When MnIn2Se2S2 (C2, no. 5) (at T = 300 K) is calculated with r²SCAN+rVV10, the median free path (heat carriers) is 76 nm, the median speed (heat carriers) is 1.9 km/s and the median lifetime (heat carriers) is 35 ps. When the Zr-Zn-Al compound Zr4ZnAl (I422, no. 97) is calculated with r2SCAN, the volume is 20.4 Å³/atom. When conduction electrons in cesium holmium sulfide (CsHoS2) (R-3m, no. 166) is calculated with HSE06, the Seebeck coefficient at 900 K (doping 1e+18 per cm³) is -651 μV/K, the Seebeck coefficient at 900 K (doping 1e+19 per cm³) is -454 μV/K, the Seebeck coefficient at 900 K (doping 1e+20 per cm³) is -260 μV/K and the Seebeck coefficient at 900 K (doping 1e+21 per cm³) is -98 μV/K. We ran r²SCAN+rVV10 on the delafossite-structured PdCoO2(01−12)/Al3Sc(111) interface and found that its spacing is 0.42 Å. We ran r²SCAN with spin–orbit coupling on p-type conduction in tricalcium tungstate (C2/m, no. 12) (remark: The holes are so heavy that they may hop rather than move in bands, which the calculation assumes) and found that its highest power factor over relaxation time (300 K) is 19 ×10¹⁰ W/(m K² s), its highest power factor over relaxation time (600 K) is 23 ×10¹⁰ W/(m K² s) and its highest power factor over relaxation time (900 K) is 24 ×10¹⁰ W/(m K² s). We ran r2SCAN on the Sr-Y-In compound Sr5YIn6 (Immm, no. 71) and found that its mean Bader charge (Sr) is 1.27 e, its mean Bader charge (Y) is 1.46 e and its mean Bader charge (In) is -1.30 e. When lithium calcium titanium oxide (Li2CaTiO4) (I-42m, no. 121) is calculated with PBEsol+D3(BJ), the electron effective mass is 3.32 m_e. We ran r²SCAN+rVV10 on Li2Ba7Cd2P12O40 (P-1, no. 2) and found that its volume is 13.8 Å³/atom.